Calculated properties

monoclinic Y3LuCo4 in Cm, monoclinic, under an applied pressure of 2.5 GPa by r²SCAN+SOC → computed energy gap 0.0 eV
monoclinic C15H11N3O3 in Cc, monoclinic by DFT-HSE06 → computed energy gap 2.7 eV
tetragonal ThFe2Si2 in I4/mmm, tetragonal by DFT-PBEsol → average volume per atom 15 Å^3/atom
monoclinic Li3MnCr2S6 in C2/m, monoclinic by r²SCAN shifted to the HSE06 gap → computed optical absorption onset relative to Eg 0.13 eV, energy at which direct absorption first reaches 10 per micrometre 1.76 eV, direct contribution to the absorption coefficient at 589 nm 7.0 per μm, photovoltaic efficiency limit of a 0.5 μm film from direct optical transitions 22.9 %
CaAg2F8 in I422 by DFT-r2SCAN → average electron effective mass 3.00 m₀
orthorhombic SrLuCuSe3 in Cmcm, orthorhombic by DFT-r2SCAN → shortest Cu–Se bond length 2.44 angstrom, shortest Lu–Se bond length 2.81 angstrom, shortest Sr–Se bond length 3.11 angstrom
cubic SiAs4Se8 in F-43m, cubic, N_Se, reduced coordinates (0.12, 0.12, 0.12), position 16e by DFT-HSE06 → (0/-1) CTL above the VBM 0.01 eV, (0/-1) CTL below the CBM 1.02 eV
Ba3HfZrTiO9 in P3m1, +1% biaxial strain in the (0001) plane by DFT-r2SCAN → wavenumber of the lowest-lying optical phonon at the Brillouin zone centre (negative if imaginary) 87.55 cm-1
trigonal Ag3RhCo6 in P3m1, trigonal, at the lattice parameters of Ir3RhCo6 by DFT-r2SCAN → magnetic moment per atom 1.2 μ_B/atom
sodium sulfide (111) (Fm-3m)/aluminum arsenide (110) (F-43m) interface by r²SCAN+rVV10 → work of interfacial separation 0.38 J m⁻², shortest interatomic distance across the interface 2.30 angstrom, dipole potential step across the interface -2.08 eV
L12 TiCo3 in Pm-3m, cubic, under biaxial strain of +2.4% in the (110) plane, other dimensions fixed by DFT-PBEsol → wavenumber of the lowest-lying optical phonon at the Brillouin zone centre (negative if imaginary) 163.4 cm-1
triclinic CaBiO(PO4) in P-1, triclinic by GW (G0W0 from r²SCAN) → computed energy gap 5.8 eV